- AgPd5InSb in I4mm: DFT-r2SCAN cell volume V 267.0 Å³, number of atoms in the cell 16, volume per atom 16.69 Å³
- Mg2Ge2P3As in Pm: DFT-PBEsol unit cell volume 364.6 Å³, number of formula units Z 2
- YRu4Si6 in I-42m: DFT-PBEsol unit-cell volume 350.1 Å³, number of atoms in the cell 22
- PtNiGeSi in P4mm: DFT-PBEsol conventional cell volume 54.55 Å³, number of atoms in the cell 4
- YNi3Zn2 in P6/mmm: DFT-PBEsol unit cell volume 84.86 Å³, number of formula units Z 1
- KAlO2 in Fd-3m: DFT-PBEsol conventional cell volume 514.1 Å³, number of formula units Z 8
- SrAl2SiO3N2 in P212121: r2SCANh unit cell volume 447.5 Å³, number of formula units Z 4
- KNaCa2W2Re2O16 in P2: DFT-r2SCAN unit-cell volume 334.3 Å³, number of formula units Z 1, volume per atom 13.93 Å³
- CaNiF6 in R-3: DFT-r2SCAN cell volume (hexagonal axes) 306.7 Å³, number of atoms in the cell 24
- Zr2SiGe in Pmn2_1: DFT-PBEsol unit cell volume 142.4 Å³, number of formula units Z 2
- K2AgVSe4 in Fddd: DFT-PBE cell volume V 1933 Å³, number of formula units Z 8
- AuCuIn in I4/mmm: PET-MAD-S 1.6 (machine-learned potential) unit-cell volume (Z = 4) 213.5 Å³
- TaPt in P4/mmm: TPSS volume of the unit cell 32.34 Å³, number of formula units Z 1
- NbMo3N4 in P-6m2: DFT-PBE volume of the unit cell 164.4 Å³, number of formula units Z 2
- VZn3 in Fm-3m: HISS unit cell volume 237.3 Å³, number of atoms in the cell 16
- Gd8O8SeS3 in P-3m1: DFT-PBE unit cell volume (Z = 1) 351.7 Å³, volume per atom 17.58 Å³